DFT-PBE run on Au2K2GeSe4 (Fddd) finished: conventional cell volume (Z = 8) = 2143 Å³
PET-MAD-S 1.6 (machine-learned potential) run on NaAuBr3 (C2/m) finished: conventional cell volume (20 atoms) = 595.4 Å³
DFT-r2SCAN run on HfAgIn intermetallic (Cmcm) finished: unit cell volume = 238.9 Å³, number of atoms in the cell = 12
PET-OMat-S (machine-learned potential) run on CoPd intermetallic (P-6m2) finished: unit cell volume = 26.74 Å³, number of atoms in the cell = 2, volume per atom = 13.37 Å³
DFT-PBEsol run on α-Bi2O3 (P21/c) finished: unit cell volume = 325.3 Å³, number of formula units Z = 4
DFT-PBE run on SnSi3Ge4 (P-43m) finished: cell volume V = 191.6 Å³, number of atoms in the cell = 8
r2SCAN+rVV10 run on Ag5Cd4Ga9Te20 (silver cadmium gallium telluride) (R3) finished: unit cell volume (hexagonal axes) = 3493 Å³, number of atoms in the cell = 114, volume per atom = 30.64 Å³
DFT-HSE06 run on LaScNi2Al2 intermetallic (P-3m1) finished: volume of the conventional unit cell (6 atoms) = 113.3 Å³, volume per atom = 18.88 Å³
PBE+D3(BJ) run on AlB3P4 (C2/m) finished: volume of the unit cell = 501.3 Å³, number of atoms in the cell = 32
MACE-MPA-0 (machine-learned potential) run on ZnB2O4 (I4/m) finished: cell volume V (14 atoms) = 146.8 Å³, volume per atom = 10.49 Å³
PBE+D2 run on Te (C2/m) finished: unit cell volume = 187.3 Å³, number of atoms in the cell = 6
PET-OMAD-S (machine-learned potential) run on B2NP (R3m) finished: conventional cell volume (hexagonal axes) = 104.1 Å³, number of formula units Z = 3
DFT-r2SCAN run on Sc3AsSe2 (R-3m) finished: cell volume V (hexagonal axes) = 371.7 Å³, number of formula units Z = 3
DFT-r2SCAN run on B2 RuAl (Pm-3m) finished: unit cell volume = 26.73 Å³, number of formula units Z = 1
r2SCAN+D3(BJ) run on Ti3Te2Se (C2/m) finished: unit cell volume = 509.1 Å³, number of atoms in the cell = 24
DFT-r2SCAN run on Ba3Nb2O7 (barium niobium oxide) (I4/mmm) finished: volume of the conventional unit cell (Z = 2) = 362.9 Å³